DFT results

formula, space group, system, functional, remark, result, measured
TaTiCo2, P4/mmm, -3% uniaxial strain along [001], r2SCAN, -, density of states within about 0.2 eV of the Fermi energy 1.160 states/eV per atom; mean Fermi speed 3.358 10⁵ m/s; strain energy 5.582 meV atom⁻¹; applied uniaxial stress (σ > 0 for tension) -5.615 GPa, -
Rh6NiPt, Cmmm, -, PBEsol, -, density of states within about 0.2 eV of the Fermi energy 1.478 states/eV per atom; near-EF spin polarization -1.28 %; maximum atom-resolved spin moment 0.393 μB, -
Hf2NbSe2Te4, P3m1, -, HSE06+D3(BJ), -, density of states within about 0.2 eV of the Fermi energy 0.254 states/eV per atom, -
NaCa2Ga4, Immm, on the lattice of SrCa2Ga4, PBEsol, -, density of states within about 0.2 eV of the Fermi energy 0.566 states/eV per atom, -
Nb, Fddd, -, LDA (VWN), -, density of states within about 0.2 eV of the Fermi energy 1.129 states/eV per atom; mean Fermi speed 5.612 10⁵ m/s, -
TiAg2Zn, I4/mmm, -, revTPSS, -, density of states within about 0.2 eV of the Fermi energy 0.494 states/eV per atom; mean Fermi speed 4.141 10⁵ m/s, -
MnGaGe, P4/nmm, -, r2SCAN, -, density of states within about 0.2 eV of the Fermi energy 0.385 states/eV per atom; near-EF spin polarization 43.06 %; maximum atom-resolved spin moment 2.581 μB, "ordered moment 1.66 μB (Cu2Sb type, for Mn, M(I) site)"
BaAg2Sn3, P6/mmm, -, HSE06, doubtful, density of states within about 0.2 eV of the Fermi energy 0.301 states/eV per atom, -
CaNiSi2, P63/mmc, -, r2SCAN, -, density of states within about 0.2 eV of the Fermi energy 0.293 states/eV per atom; relative total energy (Cmcm phase taken as zero) 14.98 meV atom⁻¹, -
ScZr3, P4/mmm, on the lattice of YZr3, HSE06, -, density of states within about 0.2 eV of the Fermi energy 0.952 states/eV per atom; mean Fermi speed 2.711 10⁵ m/s, -
YPd2Al, P63/mmc, at 9 GPa, LDA+SOC, -, density of states within about 0.2 eV of the Fermi energy 0.541 states/eV per atom, -
Ni5Cu, P4/mmm, -, PBEsol+SOC, -, density of states within about 0.2 eV of the Fermi energy 1.499 states/eV per atom; maximum atom-resolved spin moment 0.653 μB; largest single-atom μ_orb (magnitude) 0.047 μB, -
Ba2LaCoO6, Fm-3m, +1% biaxial strain in the (001) plane, vdW-DF2, -, density of states within about 0.2 eV of the Fermi energy 0.560 states/eV per atom; near-EF spin polarization -99.65 %; maximum atom-resolved spin moment 1.291 μB, -
Ni3Sn, P63/mmc, +1.6% biaxial strain in the (0001) plane, LDA+SOC, -, density of states within about 0.2 eV of the Fermi energy 0.633 states/eV per atom, -
SiPd2, I4/mmm, +2.25% shear strain between [100] and [001], r2SCAN, -, density of states within about 0.2 eV of the Fermi energy 0.333 states/eV per atom; strain energy 1.431 meV atom⁻¹; stress in shear 1.457 GPa, -
TaNbSi2C4, P3m1, "-4.5% biaxial strain in the (10-10) plane, other dimensions held", r²SCAN+rVV10, doubtful, density of states within about 0.2 eV of the Fermi energy 0.301 states/eV per atom, -
BaAu2Sn2, P21/m, -, HSE06, doubtful, density of states within about 0.2 eV of the Fermi energy 0.426 states/eV per atom, -
SnGe5Pb2, R3m, -, PBEsol, -, density of states within about 0.2 eV of the Fermi energy 0.299 states/eV per atom; second-order elastic constant C11 43.10 GPa; second-order elastic constant C12 27.58 GPa; second-order elastic constant C13 13.14 GPa; second-order elastic constant C33 57.56 GPa; second-order elastic constant C44 -13.22 GPa, -
B2 RuAl, Pm-3m, -, AM05, -, density of states within about 0.2 eV of the Fermi energy 0.772 states/eV per atom; mean Fermi speed 5.708 10⁵ m/s, -
ZnSn, Pm-3m, -, PBEsol, -, density of states within about 0.2 eV of the Fermi energy 0.447 states/eV per atom; mean Fermi speed 13.62 10⁵ m/s; direction-averaged Drude plasma frequency 11.40 eV; direction-averaged ρλ 5.872 10⁻¹⁶ Ω m², -
Mo5Al, Cmmm, on the lattice of Ta5Al, r2SCAN, -, density of states within about 0.2 eV of the Fermi energy 0.952 states/eV per atom, -
PtIr2Cu3, P-6m2, +0.75% biaxial strain in the (0001) plane, r²SCAN+SOC, -, density of states within about 0.2 eV of the Fermi energy 0.973 states/eV per atom; strain energy 2.463 meV atom⁻¹; direction-averaged in-plane stress σip (positive for tension) 3.546 GPa, -
CoAg3Zn4, P4/mmm, "(110) face, 6.0 Å film", HSE06, doubtful, density of states within about 0.2 eV of the Fermi energy 0.303 states/eV per atom, -
ZrTiPt, P4/nmm, -, BLYP, -, density of states within about 0.2 eV of the Fermi energy 0.707 states/eV per atom, -